Computed values

formula; space group; system; functional; result
(100)-oriented Ni2LuO4 surface; Fd-3m, cubic; top layer half a plane of Lu, then 2 O; r²SCAN; outward relaxation of surface Lu atoms relative to the slab center -1.08 Å
(101)-oriented InAuSr surface; Pnma, orthorhombic; top layer SrAu, then Sr; r²SCAN; "outward relaxation of surface Au atoms relative to the slab center -0.42 Å; outward relaxation of surface Sr atoms relative to the slab center -0.08 Å"
PdSO4; C2/c; (110) surface, ending in half a plane of Pd over 2 O; r²SCAN; outward relaxation of surface Pd atoms relative to the slab center -1.25 Å
CaMn(CO3)2; R-3; (10-14) surface, ending in O over O and CaMnC2O2; r2SCAN+U; outward relaxation of surface O atoms relative to the slab center -0.12 Å
(101)-oriented BeCdO2 surface; I-42d, tetragonal; top layer half a plane of O, then Cd; r²SCAN; outward relaxation of surface O atoms relative to the slab center 0.01 Å
(010)-oriented CrSc2B6 surface; Pbam, orthorhombic; top layer half a plane of B, then half a plane of B and B; r²SCAN; outward relaxation of surface B atoms relative to the slab center -0.27 Å
(001)-oriented GaLi3Cs2O4 surface; Ibam, orthorhombic; top layer half a plane of Cs, then 2 O; r²SCAN; outward relaxation of surface Cs atoms relative to the slab center -0.36 Å
(110)-oriented anti-Th3P4-type Y4Sb3 surface; -; top layer half a plane of Y, then Sb; r2SCAN+rVV10; outward relaxation of surface Y atoms relative to the slab center -0.33 Å
(100)-oriented NiTiP surface; Pnma, orthorhombic; top layer Ti, then Ni; r²SCAN; outward relaxation of surface Ti atoms relative to the slab center -0.31 Å
(0001)-oriented BaNi2P2O8 surface; R-3, rhombohedral; top layer half a plane of Ba, then O; r2SCAN+U; outward relaxation of surface Ba atoms relative to the slab center -0.48 Å
(14-50)-oriented YGd3O6 surface; R-3, rhombohedral; top layer O (out of GdO), then O, Gd (out of GdO) and Gd4Y2O8; r²SCAN; outward relaxation of surface O atoms relative to the slab center -0.06 Å
KNbF6; P42/mcm; (001) surface, ending in half a plane of K over 2 F; r²SCAN; outward relaxation of surface K atoms relative to the slab center -0.53 Å
(111)-oriented Ca5SrO6 surface; C2/m, monoclinic; top layer Ca2O2, then SrCaO2; r²SCAN; "outward relaxation of surface O atoms relative to the slab center -0.10 Å; outward relaxation of surface Ca atoms relative to the slab center -0.13 Å"
(111)-oriented fluorite-type CoSi2 surface; Fm-3m, cubic; top layer Si, then Co; r²SCAN; outward relaxation of surface Si atoms relative to the slab center -0.11 Å
(100)-oriented TiLaAsO2 surface; Cmcm, orthorhombic; top layer TiLaAsO2, then TiLaAsO2; r²SCAN; "outward relaxation of surface La atoms relative to the slab center -0.08 Å; outward relaxation of surface Ti atoms relative to the slab center -0.43 Å; outward relaxation of surface As atoms relative to the slab center 0.09 Å; outward relaxation of surface O atoms relative to the slab center 0.23 Å"
(131)-oriented PdBaSb2 surface; Cmcm, orthorhombic; top layer Pd, then Sb; r2SCAN+rVV10; outward relaxation of surface Pd atoms relative to the slab center -0.78 Å
(130)-oriented Ba7TeSe5 surface; Cmcm, orthorhombic; top layer BaTe (out of BaTeSe2), then 2 Ba, 2 Se (out of BaTeSe2) and 2 Ba; r2SCAN+rVV10; "outward relaxation of surface Ba atoms relative to the slab center -0.03 Å; outward relaxation of surface Te atoms relative to the slab center -0.10 Å"
MoP2; Cmc21; (100) surface, ending in half a plane of MoP2 over MoP2; r²SCAN; "outward relaxation of surface Mo atoms relative to the slab center -0.17 Å; outward relaxation of surface P atoms relative to the slab center -0.08 Å"
Y2O2(CN2); P63/mmc; (10-11) surface, ending in O over N; r²SCAN; outward relaxation of surface O atoms relative to the slab center 0.35 Å
(101)-oriented SnZn2Se4 surface; I-42m, tetragonal; top layer Se, then Zn; r2SCAN+rVV10; outward relaxation of surface Se atoms relative to the slab center 0.09 Å
(100)-oriented Ta3LaSr2O11 surface; Immm, orthorhombic; top layer Ta3LaSr2O11, then Ta3LaSr2O11; r²SCAN; "outward relaxation of surface Ta atoms relative to the slab center -0.13 Å; outward relaxation of surface Sr atoms relative to the slab center -0.05 Å; outward relaxation of surface La atoms relative to the slab center -0.26 Å"
(10-17)-oriented SiAsTe3 surface; R-3, rhombohedral; top layer Te, then Te (out of SiTe), Si (out of SiTe), As, Te and Te; r2SCAN+rVV10; outward relaxation of surface Te atoms relative to the slab center 0.00 Å
(111)-oriented Cr2AgS4 surface; Fd-3m, cubic; top layer half a plane of Cr, then Ag; r²SCAN; outward relaxation of surface Cr atoms relative to the slab center -0.42 Å
(30-1)-oriented NiTeF2 surface; P2/c, monoclinic; top layer F, then NiTe; r2SCAN+rVV10; outward relaxation of surface F atoms relative to the slab center 0.01 Å
(110)-oriented Sn3CaBa surface; Cmce, orthorhombic; top layer Sn, then Sn; r²SCAN; outward relaxation of surface Sn atoms relative to the slab center -0.14 Å
Sr5Pd2In; I4/mcm; (110) surface, ending in half a plane of Sr4Pd2 over Pd; r²SCAN; "outward relaxation of surface Sr atoms relative to the slab center -0.24 Å; outward relaxation of surface Pd atoms relative to the slab center -0.41 Å"
Sr4Ti5Si4O22; C2/m; (010) surface, ending in half a plane of Ti2O12 over Sr4Ti3Si4O10; r²SCAN; outward relaxation of surface Ti atoms relative to the slab center -0.12 Å
(001)-oriented PtSr2Ge surface; P21/m, monoclinic; top layer Sr, then Ge; r²SCAN; outward relaxation of surface Sr atoms relative to the slab center -0.10 Å
(111)-oriented antiperovskite AgMn3N surface; -; top layer half a plane of N, then Mn3Ag; r²SCAN; outward relaxation of surface N atoms relative to the slab center -0.28 Å
Co3Ga; Fm-3m; (111) surface, ending in half a plane of Ga over Co; r²SCAN; outward relaxation of surface Ga atoms relative to the slab center -0.11 Å
(100)-oriented TlCa3 surface; Fm-3m, cubic; top layer half a plane of Ca, then CaTl; r²SCAN; outward relaxation of surface Ca atoms relative to the slab center -0.41 Å
cupromolybdite (Mo2Cu3O9); -; (101) slab, top layer 2 O (out of 3 O), then Cu, 2 O (out of 3 O), Mo (out of MoO), O (out of MoO), O (out of 3 O), Mo, O (out of 3 O) and O; r²SCAN; outward relaxation of surface O atoms relative to the slab center -0.03 Å